Calculated properties

formula, space group, theory, result
Sn2GeO2, I-4m2, PBE+D3(BJ), volume of the unit cell 196.6 Å³; number of atoms in the cell 10
Re8Ge, I4/mmm, r²SCAN, volume of the unit cell 267.0 Å³; number of formula units Z 2
SrLuCuSe3, Cmcm, PET-OMAD-S (machine-learned potential), volume of the unit cell 551.3 Å³; number of atoms in the cell 24
Fe6Co3Ni, Amm2, PET-OMat-S (machine-learned potential), volume of the unit cell 228.1 Å³; number of formula units Z 2
Ta2NbRu, P4/mmm, HSEsol+SOC, volume of the unit cell 64.74 Å³; number of formula units Z 1
K2CuNbS4, Fddd, rVV10, volume of the unit cell (64 atoms) 1658 Å³
SrCaAuN, Cmcm, r²SCAN, volume of the unit cell (Z = 4) 346.7 Å³
Ca3Cu2, P-3m1, optPBE-vdW, volume of the unit cell (5 atoms) 135.9 Å³
HfGeSi, F222, GGA-PBEsol, volume of the unit cell 394.9 Å³; number of atoms in the cell 24; volume per atom 16.46 Å³
Sn3Ge3Si2, Pmm2, GGA-PBEsol, volume of the unit cell 210.3 Å³; number of atoms in the cell 8
RbNa5P2, P3m1, r²SCAN, volume of the unit cell 216.0 Å³; number of atoms in the cell 8
ZnCd5Se6, P31m, r²SCAN, volume of the unit cell (12 atoms) 332.9 Å³; volume per atom 27.74 Å³
La6Sb3Se2S, C2/m, HSE, volume of the unit cell (24 atoms) 748.4 Å³; volume per atom 31.18 Å³
TaCu3Al, Cmcm, GGA-PBEsol, volume of the unit cell (Z = 4) 264.6 Å³
Pt, R-3m, HISS+SOC, "volume of the unit cell (hexagonal axes, 9 atoms) 135.7 Å³"
Ge5C3, P-43m, PW91, volume of the unit cell (Z = 1) 120.9 Å³; volume per atom 15.11 Å³